Within r2SCAN, Pd6GeSb2 [P-62m] is found to have a Sb 5s orbital occupancy per atom of 1.6, an occupied Sb 5s band center relative to the Fermi level of -10.35 eV, a Sb 5p orbital occupancy per atom of 3.3 and an occupied Sb 5p band center relative to the Fermi level of -4.59 eV.
Within r2SCAN, θ-CuAl2 [I4/mcm] is found to have a Cu 3d orbital occupancy per atom of 9.7, an occupied Cu 3d band center relative to the Fermi level of -4.31 eV, an Al 3p orbital occupancy per atom of 2.2 and an occupied Al 3p band center relative to the Fermi level of -4.21 eV.
CsInNpF6 [P312] was studied in r2SCAN+U, where its Cs 5p orbital occupancy per atom equals 6.0, its centroid of the occupied Cs 5p PDOS (E_VBM = 0) equals -6.81 eV, its In 5s orbital occupancy per atom equals 1.9, its centroid of the occupied In 5s PDOS (E_VBM = 0) equals -1.22 eV, its In 5p orbital occupancy per atom equals 0.3 and its centroid of the occupied In 5p PDOS (E_VBM = 0) equals -4.16 eV.
Fe2SrBa2O6 [I4/mmm] was studied in r2SCAN+U, where its Ba 5p orbital occupancy per atom equals 5.9, its centroid of the occupied Ba 5p PDOS (E_VBM = 0) equals -10.98 eV, its Fe 3d orbital occupancy per atom equals 5.8, its centroid of the occupied Fe 3d PDOS (E_VBM = 0) equals -5.25 eV, its O 2p orbital occupancy per atom equals 5.3 and its centroid of the occupied O 2p PDOS (E_VBM = 0) equals -1.95 eV.
Within r2SCAN+U+rVV10, MnCaRb2Cl6 [Fm-3m] is found to have a Rb 4p orbital occupancy per atom of 6.0, a centroid of the occupied Rb 4p PDOS (E_VBM = 0) of -9.29 eV, a Mn 3d orbital occupancy per atom of 5.2, a centroid of the occupied Mn 3d PDOS (E_VBM = 0) of -2.42 eV, a Cl 3p orbital occupancy per atom of 5.7 and a centroid of the occupied Cl 3p PDOS (E_VBM = 0) of -1.84 eV.
Within r2SCAN, InMn2CrN [P4/mmm] is found to have a Cr 3d orbital occupancy per atom of 4.9, an occupied Cr 3d band center relative to the Fermi level of -2.30 eV, a Mn 3d orbital occupancy per atom of 5.6, an occupied Mn 3d band center relative to the Fermi level of -3.16 eV, an In 5s orbital occupancy per atom of 1.3 and an occupied In 5s band center relative to the Fermi level of -6.98 eV.
Bi4CaSr [Pm] was studied in r2SCAN+rVV10, where its Bi 6s orbital occupancy per atom equals 1.9, its occupied Bi 6s band center relative to the Fermi level equals -10.83 eV, its Bi 6p orbital occupancy per atom equals 3.7 and its occupied Bi 6p band center relative to the Fermi level equals -2.42 eV.
Within r2SCAN, FeLa2 [Pnma] is found to have a La 5d orbital occupancy per atom of 2.4, an occupied La 5d band center relative to the Fermi level of -1.38 eV, a La 4f orbital occupancy per atom of 0.2, an occupied La 4f band center relative to the Fermi level of -1.09 eV, a Fe 3d orbital occupancy per atom of 6.7 and an occupied Fe 3d band center relative to the Fermi level of -2.37 eV.
BiSr4I5 [C2/m] was studied in r2SCAN+rVV10, where its Bi 6s orbital occupancy per atom equals 1.8, its centroid of the occupied Bi 6s PDOS (E_VBM = 0) equals -9.45 eV, its Bi 6p orbital occupancy per atom equals 5.1, its centroid of the occupied Bi 6p PDOS (E_VBM = 0) equals -0.79 eV, its I 5p orbital occupancy per atom equals 5.7 and its centroid of the occupied I 5p PDOS (E_VBM = 0) equals -3.34 eV.
Within r2SCAN, Cu10Ni2Y [Fmmm] is found to have an Y 4d orbital occupancy per atom of 2.3, an occupied Y 4d band center relative to the Fermi level of -3.08 eV, a Ni 3d orbital occupancy per atom of 9.0, an occupied Ni 3d band center relative to the Fermi level of -1.72 eV, a Cu 3d orbital occupancy per atom of 9.8 and an occupied Cu 3d band center relative to the Fermi level of -3.09 eV.
Mo2WTa2Si3 [Ibam] was studied in r2SCAN, where its Si 3p orbital occupancy per atom equals 2.8 and its occupied Si 3p band center relative to the Fermi level equals -4.38 eV.
Within r2SCAN, Pt2RbF11 [Ibam] is found to have a Rb 4p orbital occupancy per atom of 6.0, a centroid of the occupied Rb 4p PDOS (E_VBM = 0) of -7.60 eV, a Pt 5d orbital occupancy per atom of 7.0, a centroid of the occupied Pt 5d PDOS (E_VBM = 0) of -4.42 eV, a F 2p orbital occupancy per atom of 5.5 and a centroid of the occupied F 2p PDOS (E_VBM = 0) of -3.14 eV.
Within r2SCAN+rVV10, TaTi3S8 [R-3m] is found to have a Ti 3d orbital occupancy per atom of 2.7, a Ta 5d orbital occupancy per atom of 3.6, a S 3p orbital occupancy per atom of 4.5 and an occupied S 3p band center relative to the Fermi level of -3.48 eV.
Ir3ScBa4O12 [R-3m] was studied in r2SCAN, where its Ba 5p orbital occupancy per atom equals 5.9, its occupied Ba 5p band center relative to the Fermi level equals -12.09 eV, its Sc 3d orbital occupancy per atom equals 1.3, its occupied Sc 3d band center relative to the Fermi level equals -3.88 eV, its Ir 5d orbital occupancy per atom equals 6.6 and its occupied Ir 5d band center relative to the Fermi level equals -4.23 eV.
Within r2SCAN, In6CdK [P4/mmm] is found to have a K 3p orbital occupancy per atom of 6.0, an occupied K 3p band center relative to the Fermi level of -15.25 eV, a Cd 4d orbital occupancy per atom of 9.9, an occupied Cd 4d band center relative to the Fermi level of -9.45 eV, an In 5s orbital occupancy per atom of 1.2 and an occupied In 5s band center relative to the Fermi level of -5.46 eV.
Within r2SCAN, In4CuSc5 [P4/mmm] is found to have a Sc 3d orbital occupancy per atom of 1.9, an occupied Sc 3d band center relative to the Fermi level of -1.64 eV, a Cu 3d orbital occupancy per atom of 9.7, an occupied Cu 3d band center relative to the Fermi level of -3.49 eV, an In 5s orbital occupancy per atom of 1.2 and an occupied In 5s band center relative to the Fermi level of -5.95 eV.
Within r2SCAN, ScAu2Zn2Ga [P-3m1] is found to have a Ga 4s orbital occupancy per atom of 1.5, an occupied Ga 4s band center relative to the Fermi level of -6.46 eV, a Ga 4p orbital occupancy per atom of 2.9 and an occupied Ga 4p band center relative to the Fermi level of -3.54 eV.
Within r2SCAN, AuRhLa4 [P4/mcc] is found to have a La 5d orbital occupancy per atom of 2.2, an occupied La 5d band center relative to the Fermi level of -1.38 eV, a La 4f orbital occupancy per atom of 0.1, an occupied La 4f band center relative to the Fermi level of -1.50 eV, a Rh 4d orbital occupancy per atom of 8.3 and an occupied Rh 4d band center relative to the Fermi level of -2.52 eV.
Within r2SCAN, CeRb2Te3O12 [R-3m] is found to have a Te 5s orbital occupancy per atom of 0.7, a centroid of the occupied Te 5s PDOS (E_VBM = 0) of -9.61 eV, a Te 5p orbital occupancy per atom of 1.2, a centroid of the occupied Te 5p PDOS (E_VBM = 0) of -5.54 eV, an O 2p orbital occupancy per atom of 5.0 and a centroid of the occupied O 2p PDOS (E_VBM = 0) of -2.18 eV.
Within r2SCAN, Sc3CO2 [Immm] is found to have a Sc 3d orbital occupancy per atom of 1.6, an occupied Sc 3d band center relative to the Fermi level of -4.09 eV, a C 2p orbital occupancy per atom of 3.5, an occupied C 2p band center relative to the Fermi level of -2.97 eV, an O 2p orbital occupancy per atom of 5.0 and an occupied O 2p band center relative to the Fermi level of -6.53 eV.
Mg3Pd [Pmmn] was studied in r2SCAN, where its Pd 4d orbital occupancy per atom equals 9.7 and its occupied Pd 4d band center relative to the Fermi level equals -3.17 eV.
Within r2SCAN, Lu2W3O12 [Pbcn] is found to have a Lu 5d orbital occupancy per atom of 1.1, a centroid of the occupied Lu 5d PDOS (E_VBM = 0) of -2.52 eV, a Lu 4f orbital occupancy per atom of 14, a centroid of the occupied Lu 4f PDOS (E_VBM = 0) of -0.98 eV, a W 5d orbital occupancy per atom of 3.1 and a centroid of the occupied W 5d PDOS (E_VBM = 0) of -3.31 eV.
Within r2SCAN+rVV10, Ag4FrCl7 [Immm] is found to have an Ag 4d orbital occupancy per atom of 9.7, an occupied Ag 4d band center relative to the Fermi level of -2.85 eV, a Cl 3p orbital occupancy per atom of 5.5 and an occupied Cl 3p band center relative to the Fermi level of -2.78 eV.
BaNi2Rh [Pmmn] was studied in r2SCAN, where its Ba 5p orbital occupancy per atom equals 6.0, its occupied Ba 5p band center relative to the Fermi level equals -13.49 eV, its Ni 3d orbital occupancy per atom equals 8.9, its occupied Ni 3d band center relative to the Fermi level equals -1.65 eV, its Rh 4d orbital occupancy per atom equals 8.5 and its occupied Rh 4d band center relative to the Fermi level equals -2.52 eV.
Li10AuN3 [P-6m2] was studied in r2SCAN, where its Au 5d orbital occupancy per atom equals 9.9, its centroid of the occupied Au 5d PDOS (E_VBM = 0) equals -3.24 eV, its N 2p orbital occupancy per atom equals 4.9 and its centroid of the occupied N 2p PDOS (E_VBM = 0) equals -0.80 eV.
Within r2SCAN, Ta3B4 [Immm] is found to have a Ta 5d orbital occupancy per atom of 4.0, an occupied Ta 5d band center relative to the Fermi level of -4.14 eV, a B 2p orbital occupancy per atom of 2.5 and an occupied B 2p band center relative to the Fermi level of -5.86 eV.
Within r2SCAN+rVV10, Bi3Cs2 [Fmmm] is found to have a Cs 5p orbital occupancy per atom of 6.0, an occupied Cs 5p band center relative to the Fermi level of -9.63 eV, a Bi 6s orbital occupancy per atom of 1.8, an occupied Bi 6s band center relative to the Fermi level of -10.57 eV, a Bi 6p orbital occupancy per atom of 3.6 and an occupied Bi 6p band center relative to the Fermi level of -1.92 eV.
Within r2SCAN, Ga2PdTb [Cmcm] is found to have a Tb 5d orbital occupancy per atom of 2.1, an occupied Tb 5d band center relative to the Fermi level of -2.53 eV, a Pd 4d orbital occupancy per atom of 9.2, an occupied Pd 4d band center relative to the Fermi level of -3.49 eV, a Ga 4s orbital occupancy per atom of 1.1 and an occupied Ga 4s band center relative to the Fermi level of -6.65 eV.
Ba2Pd6AuBi [R-3] was studied in r2SCAN, where its Bi 6s orbital occupancy per atom equals 1.7, its occupied Bi 6s band center relative to the Fermi level equals -11.73 eV, its Bi 6p orbital occupancy per atom equals 3.4 and its occupied Bi 6p band center relative to the Fermi level equals -3.51 eV.
C12H17N3O7 [P-1] was studied in r2SCAN+rVV10, where its C 2p orbital occupancy per atom equals 2.5, its centroid of the occupied C 2p PDOS (E_VBM = 0) equals -5.56 eV, its H 1s orbital occupancy per atom equals 0.5, its centroid of the occupied H 1s PDOS (E_VBM = 0) equals -6.69 eV, its O 2p orbital occupancy per atom equals 4.7 and its centroid of the occupied O 2p PDOS (E_VBM = 0) equals -4.69 eV.
Within r2SCAN, beta-pyrochlore Os2KO6 is found to have a K 3p orbital occupancy per atom of 6.0, an occupied K 3p band center relative to the Fermi level of -13.70 eV, an Os 5d orbital occupancy per atom of 5.2, an occupied Os 5d band center relative to the Fermi level of -5.02 eV, an O 2p orbital occupancy per atom of 4.8 and an occupied O 2p band center relative to the Fermi level of -4.52 eV.
CrIr2Ge [I4/mmm] was studied in r2SCAN, where its Ge 4p orbital occupancy per atom equals 2.9 and its occupied Ge 4p band center relative to the Fermi level equals -5.31 eV.